formula, space group, functional, result
Au3Si, I4/mmm, r2SCAN meta-GGA, unit-cell volume 136.0 Å³; number of formula units Z 2
Al5Sb2As3, "Cm, #8", DFT (PBEsol), unit-cell volume (20 atoms) 504.1 Å³; volume per atom 25.20 Å³
IrTl2PO8, "Cmmm, #65", r2SCAN meta-GGA, unit-cell volume 282.2 Å³; number of atoms in the cell 24; volume per atom 11.76 Å³
Li4OBr2, "Fmmm, #69", vdW-DF3-opt2, unit-cell volume 416.6 Å³; number of atoms in the cell 28
Ti4In3B2, "Pm, #6", r2SCAN meta-GGA, unit-cell volume 286.7 Å³; number of formula units Z 2
thortveitite-type In2Si2O7, -, DFT (PBEsol), unit-cell volume 265.2 Å³; number of atoms in the cell 22
PoBiBr, "P3m1, #156", rev-vdW-DF2, unit-cell volume (3 atoms) 107.3 Å³
La2Th3N4, "R-3m, #166", r2SCAN meta-GGA, unit-cell volume (hexagonal axes) 548.6 Å³; number of atoms in the cell 27; volume per atom 20.32 Å³
Cd2SnGePSb3, "P1, #1", PET-OMAD-S (machine-learned potential), unit-cell volume (8 atoms) 239.9 Å³
Ta3C2, R-3m, DFT (PBEsol), unit-cell volume (hexagonal axes) 188.0 Å³; number of formula units Z 3; volume per atom 12.53 Å³
Ba3STe2, "I4/mmm, #139", PET-MAD-S 1.6 (machine-learned potential), unit-cell volume (12 atoms) 480.7 Å³; volume per atom 40.05 Å³
BaTbPt4, "F-43m, #216", r2SCAN meta-GGA, unit-cell volume (24 atoms) 476.6 Å³
CoNiCuAl, "I-4m2, #119", SevenNet-l3i5 (machine-learned potential), unit-cell volume (Z = 2) 92.54 Å³; volume per atom 11.57 Å³
CsCr3O8, "P-3m1, #164", HSE06 hybrid DFT, unit-cell volume 209.0 Å³; number of atoms in the cell 12
Pb2TeBr2, "P-3m1, #164", r²SCAN+rVV10, unit-cell volume (Z = 1) 173.8 Å³; volume per atom 34.75 Å³
In6Al2P3As5, "R3m, #160", PET-OMat-S (machine-learned potential), unit-cell volume (hexagonal axes) 1288 Å³; number of formula units Z 3; volume per atom 26.83 Å³
Hf3TiSe8, "R-3m, #166", r²SCAN+D3(BJ), "unit-cell volume (hexagonal axes, 36 atoms) 897.8 Å³; volume per atom 24.94 Å³"
SnPt2S4Se2, "P3m1, #156", HSE06+D3, unit-cell volume 189.3 Å³; number of atoms in the cell 9
TiNb2S6, P63/mcm, vdW-DF3-opt2, unit-cell volume 335.0 Å³; number of atoms in the cell 18; volume per atom 18.61 Å³
AgAuSnO2, "C2/c, #15", DFT (PBEsol), unit-cell volume (20 atoms) 325.8 Å³
Al2TiCl8, "P21/c, #14", r²SCAN+U+rVV10, unit-cell volume (22 atoms) 568.0 Å³; volume per atom 25.82 Å³
alpha-MoB2, P6/mmm, PET-OMAD-S (machine-learned potential), unit-cell volume 25.89 Å³; number of formula units Z 1
Cu3Au-type Pt3In, -, DFT-LDA, unit-cell volume 62.30 Å³; number of formula units Z 1
KSrP, F-43m, r2SCAN meta-GGA, unit-cell volume 406.9 Å³; number of formula units Z 4
Rh2O3(II)-type Ga2O3, -, DFT (PBEsol), unit-cell volume (Z = 4) 188.9 Å³
TlGaSeTe, P4mm, MACE-MPA-0 (machine-learned potential), unit-cell volume 107.0 Å³; number of formula units Z 1
Zr5Cd3, "P63/mcm, #193", DFT (PBE), unit-cell volume 357.8 Å³; number of formula units Z 2
CaScIrO6, "P21, #4", r²SCAN+rVV10, unit-cell volume (Z = 2) 228.2 Å³; volume per atom 12.68 Å³
NH4Cl, P-43m, vdW-DF2, unit-cell volume (6 atoms) 59.94 Å³
NiPtGe2, Pmc21, r2SCAN meta-GGA, unit-cell volume 118.8 Å³; number of formula units Z 2; volume per atom 14.85 Å³
FeTaP2I2, "P-6m2, #187", PBE+D3(BJ), unit-cell volume 122.3 Å³; number of formula units Z 1
Ba2InTaO6, "Fm-3m, #225", HSE06 hybrid DFT, unit-cell volume (40 atoms) 569.6 Å³; volume per atom 14.24 Å³